First-principles data

orthorhombic CSe₂Y₃ (Fddd) by r2SCAN -> average Bader charge of Y 1.79 e, average Bader charge of C -2.38 e, average Bader charge of Se -1.49 e
Sc3HfRh2 (Pmc21) by r2SCAN -> average Bader charge of Sc 1.41 e, average Bader charge of Hf 1.19 e, average Bader charge of Rh -2.71 e
monoclinic AgCsO₈Se₂ (C2/m) by r2SCAN -> average Bader charge of Cs 0.94 e, average Bader charge of Ag 1.31 e, average Bader charge of Se 2.91 e, average Bader charge of O -1.01 e
Rb3Mg2PuCl9 (P-3m1) by r²SCAN+U -> average Bader charge of Rb 0.89 e, average Bader charge of Mg 1.75 e, average Bader charge of Pu 1.56 e, average Bader charge of Cl -0.86 e
hexagonal AsBiC₂Zr₄ (P6̄m2) by r2SCAN -> average Bader charge of Zr 1.69 e, average Bader charge of C -2.20 e, average Bader charge of Bi -0.93 e, average Bader charge of As -1.44 e
triclinic AgCoO₃ (P1̄) by r²SCAN+U -> average Bader charge of Ag 1.14 e, average Bader charge of Co 1.56 e, average Bader charge of O -0.90 e
La2Mg12In7 (P-3) by r2SCAN -> average Bader charge of La 1.39 e, average Bader charge of Mg 1.38 e, average Bader charge of In -2.76 e
monoclinic Ce₂EuS₈Si₂ (Cc) by r2SCAN -> average Bader charge of Ce 1.95 e, average Bader charge of Eu 1.59 e, average Bader charge of Si 2.71 e, average Bader charge of S -1.36 e
Y3Ru2 (P63/m) by r2SCAN -> average Bader charge of Y 1.42 e, average Bader charge of Ru -2.14 e
cubic CdErNi₄ (F4̄3m) by r2SCAN -> average Bader charge of Er 1.53 e, average Bader charge of Ni -0.40 e, average Bader charge of Cd 0.09 e
hexagonal Ge₆LaSr₂ (P6/mmm) by r2SCAN -> average Bader charge of Sr 1.38 e, average Bader charge of La 1.50 e, average Bader charge of Ge -0.71 e
trigonal Cd₂F₉MgRb₃ (P3̄m1) by r2SCAN -> average Bader charge of Rb 0.90 e, average Bader charge of Mg 1.79 e, average Bader charge of Cd 1.49 e, average Bader charge of F -0.83 e
orthorhombic GeNiS₃ (Amm2) by r²SCAN+rVV10 -> average Bader charge of Ni 0.61 e, average Bader charge of Ge 1.35 e, average Bader charge of S -0.65 e
rhombohedral Cl₆Li₂Re (R3̄) by r²SCAN+rVV10 -> average Bader charge of Li 0.91 e, average Bader charge of Re 1.82 e, average Bader charge of Cl -0.61 e
cubic CoMnTi₂ (Fm3̄m) by r2SCAN -> average Bader charge of Ti 1.25 e, average Bader charge of Mn -1.04 e, average Bader charge of Co -1.46 e
rhombohedral B₂CaPd₆PtSr₂ (R3̄m) by r2SCAN -> average Bader charge of Sr 1.32 e, average Bader charge of Ca 1.41 e, average Bader charge of Pd -0.53 e, average Bader charge of Pt -1.11 e, average Bader charge of B 0.12 e